Computed values

Calculations on PaCoTlS3 (Cmcm, orthorhombic) (at 300 K) with r²SCAN (remark: metallic, and in good metals electrons carry most of the heat; the lattice part leaves out scattering by electrons, so may be too high) yield an intragrain lattice thermal conductivity along a for a grain size of 100 nm of 0.92 W/(m K), a phonon thermal conductivity in the b direction inside one 100 nm grain of 0.22 W/(m K) and an intragrain lattice thermal conductivity along c for a grain size of 100 nm of 1.2 W/(m K). With r²SCAN, we obtain for the (100) surface of CaIrZn2 (Cmcm) (ending in CaIrZn2 over CaIrZn2) a surface energy γ of 1.21 J m⁻². With r2SCAN+U, we obtain for BaMnSe2O8 (R-3, rhombohedral) an atomic volume of 14.2 Å³/atom. With r2SCAN+U, we obtain for FeAgRb2F6 (Fm-3m, cubic) an atomic volume of 16.3 Å³/atom. Calculations on MnRbAs2O7 (P-1, triclinic) with r2SCAN+U yield an energy separation to the next valence band of the same spin of 0.77 eV. With r²SCAN, we obtain for RuWB4 (P-6m2, hexagonal) an absorption length at 30.4 nm (TDDFT) of 26.0 nm, an absorption length at 58.4 nm (TDDFT) of 5.8 nm, a TDDFT reflectance at 30.4 nm of 0.75 % and a TDDFT reflectance at 58.4 nm of 45.0 %. Calculations on Rh8Sr3B6 (Fmmm, orthorhombic) with r2SCAN + SOC (remark: The undoped crystal's own electrons and holes change the coefficient by 10 μV/K or more up to 10²¹ per cm³ at 300 K, up to 10²¹ at 600 K and up to 10²¹ at 900 K, and the second set's often at heavier doping and lower temperature too. Those values, of which some even have their sign reversed, hang on the overlap, and on giving electrons and holes the same relaxation time. r2SCAN can close a real gap. HSE06 gives these bands no gap) yield a ratio of electrical conductivity to relaxation time at 300 K without doping of 210 ×10¹⁸ per Ω m s, a ratio of electrical conductivity to relaxation time at 600 K without doping of 200 ×10¹⁸ per Ω m s and a ratio of electrical conductivity to relaxation time at 900 K without doping of 200 ×10¹⁸ per Ω m s. Calculations on Ba2As3 (P21/c, monoclinic) with r2SCAN+rVV10 yield an energy spacing of the two uppermost valence bands of 0.00 eV. With r2SCAN+rVV10, we obtain for BaBi2SnS6 (R3) a ΔEf of -0.80 eV atom⁻¹. With PET-OMAD-S (machine-learned potential), we obtain for Hg3BeS4 (R3m) a bulk elastic modulus of 61 GPa. With HSEsol, we obtain for NiTiGe half-Heusler (+1.6% uniaxial strain along [111]) an atomic volume of 14.4 Å³/atom. Calculations on SrCaO2 (R-3m) with r²SCAN yield an atomic volume of 15.4 Å³/atom. With r²SCAN, we obtain for ZnMn3Nb2 (P63/mmc, hexagonal) an elastic shear modulus of 84 GPa and a Young's modulus E of 201 GPa. Calculations on SnMnMgS4 (Imma, orthorhombic) with r²SCAN yield an absolute value of the nuclear quadrupole coupling constant of manganese of 12.0 MHz, a highest Mn NQR frequency of 3.60 MHz, a principal EFG component Vzz at the Sn site of -7.97 ×10²¹ V/m² and a Sn quadrupolar asymmetry parameter ηQ of 0.21. Calculations on InNa2RbBr4 (P2/m, monoclinic) with r2SCAN+rVV10 shifted to the HSE06 gap yield a refractive index at 589 nm for light polarized along b of 1.92, a n(589 nm) at 4° from the a axis of 1.92 and an index of refraction at 589 nm almost perpendicular to the ab-plane of 1.96. With r²SCAN, we obtain for Mg3ZnGa (C2/m) a g(EF) of 0.30 per eV per atom. With r2SCAN+rVV10, we obtain for BaCsPSe4 (P21/m, monoclinic) a principal EFG component Vzz at the Cs site of -6.52 ×10²¹ V/m², a Cs quadrupolar asymmetry parameter ηQ of 0.46, an absolute value of the nuclear quadrupole coupling constant of cesium of 0.540 MHz, a highest Cs NQR frequency of 0.113 MHz, a principal EFG component Vzz at the Ba site of -6.33 ×10²¹ V/m² and a Ba quadrupolar asymmetry parameter ηQ of 0.37. Calculations on LiNbFeGe (F-43m) with HSE06 yield a calculated Eg of 1.24 eV. With r2SCAN+rVV10, we obtain for CuInSnSiN4 (P21/c) a calculated smallest valence-to-conduction band separation at the same k-point of 1.89 eV. Calculations on PuY2K3Se6 (C2/m, monoclinic) with r2SCAN+rVV10 yield a magnetisation μ0M of 0.17 T. Calculations on the (0001) surface plane of InPd2La (P63/mmc, hexagonal) (outermost layer half a layer of La, subsurface Pd) with r²SCAN yield a work function Φ of 2.04 eV. Calculations on MgW2O6 (Pmn21) with r2SCAN+U and HSE06 (remark: signs depend on the cell's orientation) yield an e15 component of the piezoelectric stress tensor of -0.48 C m⁻², an e24 component of the piezoelectric stress tensor of -1.91 C m⁻², an e31 component of the piezoelectric stress tensor of 0.23 C m⁻², an e32 component of the piezoelectric stress tensor of -3.38 C m⁻² and an e33 component of the piezoelectric stress tensor of 0.03 C m⁻². With r2SCAN + SOC, we obtain for CuNi (Pnma, orthorhombic) a μ_orb of Ni (spins ∥ a) of 0.047 Bohr magnetons and a Ni orbital moment for magnetization along the b axis of 0.048 Bohr magnetons. With r²SCAN, we obtain for YSc3Rh4 (R-3m) a real part of the dielectric function at 633 nm of -5.1 and an imaginary part of the dielectric function at 633 nm of 12.